Within r2SCAN+U, Zn2Fe3RhO8 [R-3m] is found to have a volume of 10.8 Å³/atom.

Ni_Ag in rhombohedral Ag3NSeO3 [R3c, No. 161] was studied in r2SCAN with HSE06 band edges, where its zero phonon line (hole capture at charge 0) equals 1.37 eV, its relaxation energy (hole capture at charge 0) equals 0.55 eV, its mean phonon energy (hole capture at charge 0) equals 26 meV, its classical barrier to nonradiative capture (hole capture at charge 0) equals 0.31 eV, its emission peak if radiative (hole capture at charge 0) equals 0.82 eV and its emission width at 300 K (hole capture at charge 0) equals 0.41 eV.

cubic RbI(110) on cubic InP(110) was studied in r2SCAN+rVV10, where its work of separation equals 0.322 J/m², its shortest distance across equals 2.98 Å and its interface dipole equals -1.66 eV.

tetragonal ScAg5 [P4/mmm, No. 123] was studied in WC, where its theoretical band gap equals 0.00 eV.

orthorhombic Mg2CuScS4 [Fmm2, No. 42] was studied in r²SCAN, where its volume equals 21.8 Å³/atom.

monoclinic KSrHgI5 [C2/c, No. 15] was studied in r2SCAN+rVV10, where its mean Bader basin volume (K) equals 25.0 Å³, its mean Bader basin volume (Sr) equals 20.6 Å³, its mean Bader basin volume (Hg) equals 28.4 Å³ and its mean Bader basin volume (I) equals 56.2 Å³.

orthorhombic Cu2FeO4 [Imma, No. 74] was studied in r2SCAN+U+rVV10, where its density equals 5.79 g/cm³ and its energy above competing phases equals 110 meV/atom.

Within GGA-PBE, hexagonal Cs2W3O9(TeO3) [P6_3, No. 173] (remark: of the electrons alone, at long wavelengths) is found to have a refractive index of 2.07 and a birefringence of 0.191.

Within HSE, monoclinic Rb3La2NpTe6 [C2/m, No. 12] is found to have a theoretical band gap of 1.82 eV.

Within HSE, rhombohedral CaZn2TeO6 [R3, No. 146] is found to have a theoretical widest gap near the Fermi level of 3.937 eV and a theoretical gap between filled and empty levels of 3.937 eV.

trigonal RbCaUCl6 [P-31c, No. 163] was studied in r2SCAN+U, where its magnetisation equals 0.11 T.

Within r2SCAN+rVV10 with HSE06 band edges, V_H in monoclinic C11H13ClN2O2 [P2_1, No. 4] (at (0.18, 0.02, 0.57), Wyckoff 2a) is found to have a unpaired electrons (charge 0) of 1 and a unpaired electrons (charge -1) of 0.00.

Within HSE06 + SOC, electrons in La3YO6 [Ia-3] is found to have a Seebeck coefficient at 300 K (doping 1e+18 per cm³) of -428 μV/K, a Seebeck coefficient at 300 K (doping 1e+19 per cm³) of -236 μV/K, a Seebeck coefficient at 300 K (doping 1e+20 per cm³) of -82 μV/K and a Seebeck coefficient at 300 K (doping 1e+21 per cm³) of -20 μV/K.

hexagonal YSi2(10-11) on C49 ZrSi2(010) was studied in r2SCAN+rVV10, where its work of separation equals 2.24 J/m², its shortest distance across equals 2.34 Å and its contact potential equals -0.16 eV.

Within r²SCAN, hexagonal CuZnSi [P6_3/mmc, No. 194] is found to have a net moment of 0.00 μB/atom.

Within r2SCAN+D3(BJ), rhombohedral Li7TaO6 [R3, No. 146] (remark: doubtful: it includes the strain energy of another functional's geometry) is found to have an energy of formation of -2.43 eV/atom.